SevenNet-0 (machine-learned potential) predicts that Hg3Zn3Se5Te (space group P3m1) has a formation enthalpy of -0.4 eV atom⁻¹.
DFT (r2SCAN) gives Fe3 Ge2 Zr1 (space group P63/mmc, hexagonal) an absorption cross section per particle volume (C_abs/V) for a small sphere immersed in water, 400 to 700 nm of 17 μm²/μm³ and an absorption cross section per particle volume (C_abs/V) for a small sphere immersed in water, 700 to 1350 nm of 4.8 μm²/μm³.
DFT (r2SCAN) predicts that Ru1 Y2 Zn4 (space group P4/nmm, tetragonal) has an unscreened plasma frequency of 1.92 eV, a Fermi velocity vF (rms) of 4.45 ×10⁵ m/s, a λ × ρ0 of 62.2 ×10⁻¹⁶ Ω m², a minimum plasma frequency of 1.91 eV, a max. plasma freq. of 1.92 eV and a best-axis ρλ of 59.0 ×10⁻¹⁶ Ω m².
r2SCAN+rVV10 gives Au1 Ba2 S1 (space group Pmmn, orthorhombic) a distance between the nearest barium and sulfur atoms of 3.15 Å and a distance between the nearest barium and gold atoms of 3.26 Å.
SG4 predicts that CsYO2 (space group R-3m) has a cell volume per atom of 18 Å³ per atom.
hybrid DFT (HSE06) gives Cl8 Cs6 Sr1 (space group R-3, rhombohedral) a calculated Eg of 6.1 eV.
MS1 predicts that ordered In0.375Ga0.625P (space group R3m, rhombohedral) has a calculated Eg of 1.3 eV.
r2SCAN+rVV10 gives As4 Ga2 Ge1 Zn1(110) surface (space group I-42m, tetragonal) (atoms: as cut) (remark: from the mean of two faces 0.4 eV apart) a surface ionisation potential from a semi-local functional of 5.11 eV and a surface electron affinity χ from a semilocal functional of 4.28 eV.